First-principles data

ZrNbCN [No. 160]
functional: DFT-PBEsol
cell volume V (hexagonal axes, Z = 3): 137.7 Å³

Li2PaSnCl8 [P-1]
functional: r2SCAN+rVV10
cell volume V: 324.7 Å³
number of atoms in the cell: 12
volume per atom: 27.06 Å³

sillimanite (Al2SiO5)
functional: SCAN
cell volume V: 329.9 Å³
number of atoms in the cell: 32

Li2CdSn [No. 225]
functional: DFT-r2SCAN
cell volume V (Z = 4): 297.6 Å³